{"compound": "Cu2SiO3(SeO3)", "space_group": "P-1", "method": "PET-OMat, harmonic, on a structure that the potential relaxed and DFT didn't", "ratio of the lowest phonon gap's upper edge to its lower (1 if there is no gap) by a learned potential": 1.03, "zero-point energy by a learned potential [meV per atom]": 70.7, "vibrational entropy at 298 K by a learned potential [J/(mol K)]": 209}
{"compound": "SnZn₂Zr₂", "space_group": "Cmmm", "method": "PET-MAD, harmonic, on a structure that the potential relaxed and DFT didn't", "ratio of the lowest phonon gap's upper edge to its lower (1 if there is no gap) by a learned potential": 1, "zero-point energy by a learned potential [meV per atom]": 27.0, "vibrational entropy at 298 K by a learned potential [J/(mol K)]": 181.0}
{"compound": "Ga₂Ge₇", "space_group": "R-3m", "method": "PET-MAD, harmonic, on a structure that the potential relaxed and DFT didn't", "ratio of the lowest phonon gap's upper edge to its lower (1 if there is no gap) by a learned potential": 1, "zero-point energy by a learned potential [meV per atom]": 32.5, "vibrational entropy at 298 K by a learned potential [J/(mol K)]": 305.1}
{"compound": "alpha-PbO2-type F₂Mg", "method": "a learned potential, harmonic, on a structure that the potential relaxed and DFT didn't", "ratio of the lowest phonon gap's upper edge to its lower (1 if there is no gap) by a learned potential": 1, "zero-point energy by a learned potential [meV per atom]": 62.3, "vibrational entropy at 298 K by a learned potential [J/(mol K)]": 54.0, "expt.": "F2Mg (rutile, P42/mnm): standard entropy = 57.2 J/(mol K) (298 K)"}
{"compound": "GdNaO₆Ti₂", "space_group": "Pmn2₁", "method": "a learned potential, harmonic, on a structure that the potential relaxed and DFT didn't", "ratio of the lowest phonon gap's upper edge to its lower (1 if there is no gap) by a learned potential": 1, "zero-point energy by a learned potential [meV per atom]": 65.1, "vibrational entropy at 298 K by a learned potential [J/(mol K)]": 192}
{"compound": "F₈GeHf", "space_group": "Cccm", "method": "PET-MAD, harmonic, on a structure that the potential relaxed and DFT didn't", "ratio of the lowest phonon gap's upper edge to its lower (1 if there is no gap) by a learned potential": 1.03, "zero-point energy by a learned potential [meV per atom]": 59.8, "vibrational entropy at 298 K by a learned potential [J/(mol K)]": 220}
{"compound": "OsSiTe", "space_group": "Pmn2₁", "system": "element: Te", "method": "a learned potential, harmonic, on a structure that the potential relaxed and DFT didn't", "ratio of the lowest phonon gap's upper edge to its lower (1 if there is no gap) by a learned potential": 1.26, "zero-point energy by a learned potential [meV per atom]": 39.7, "vibrational entropy at 298 K by a learned potential [J/(mol K)]": 84.9, "mean frequency of Te's vibrations by a learned potential [cm⁻¹]": 165, "root-mean-square displacement of Te along one axis at 298 K by a learned potential [Å]": 0.057}
{"compound": "Hg₂O₃Zn", "space_group": "Pc", "method": "PET-MAD, harmonic, on a structure that the potential relaxed and DFT didn't", "ratio of the lowest phonon gap's upper edge to its lower (1 if there is no gap) by a learned potential": 1.11, "zero-point energy by a learned potential [meV per atom]": 48.1, "vibrational entropy at 298 K by a learned potential [J/(mol K)]": 186.0}